{"compound": "Ta4AlC3 MAX phase", "method": "B3LYP", "unit-cell volume [Å³]": 208.5, "number of formula units Z": 2, "volume per atom [Å³]": 13.03}
{"compound": "K2CdSeS", "space_group": "P21/m, #11", "method": "r2SCAN+rVV10", "unit cell volume (Z = 2) [Å³]": 301.2}
{"compound": "silver metagermanate", "space_group": "P212121, #19", "method": "r²SCAN", "unit cell volume [Å³]": 344.2, "number of atoms in the cell": 24}
{"compound": "CoNiAs", "space_group": "P-62m", "method": "HSE06", "unit cell volume (9 atoms) [Å³]": 104.5}
{"compound": "ErCr2Ga3", "space_group": "Cmcm, #63", "method": "PBE", "conventional cell volume [Å³]": 409.7, "number of formula units Z": 4}
{"compound": "Hf5Fe4Ge", "space_group": "P4/mmm, #123", "method": "r²SCAN", "remark": "doubtful: the cells may be in different spin or electronic states, so their differences needn't come from the stated change", "volume of the conventional unit cell (Z = 1) [Å³]": 159.5}
{"compound": "TaIrAl", "space_group": "P-62m, #189", "method": "r²SCAN", "unit cell volume [Å³]": 139.7, "number of atoms in the cell": 9, "volume per atom [Å³]": 15.52}
{"compound": "InGaP2", "space_group": "P4/mmm, #123", "method": "r²SCAN", "unit cell volume [Å³]": 81.53, "number of formula units Z": 1}
{"compound": "Sn2SSe2Te", "space_group": "P-3m1, #164", "method": "PBE+D3(BJ)", "unit cell volume (12 atoms) [Å³]": 309.1, "volume per atom [Å³]": 25.75}
{"compound": "PtV2Te6", "space_group": "C2/m, #12", "method": "LDA", "volume of the conventional unit cell [Å³]": 422.6, "number of atoms in the cell": 18}
{"compound": "Ag6Au2Al", "space_group": "Immm, #71", "method": "r²SCAN", "unit cell volume (18 atoms) [Å³]": 306.6, "volume per atom [Å³]": 17.04}
{"compound": "Mg8SnSi3O16", "space_group": "Pm, #6", "method": "rigid-ion Morse (force field)", "volume of the conventional unit cell (28 atoms) [Å³]": 306.5}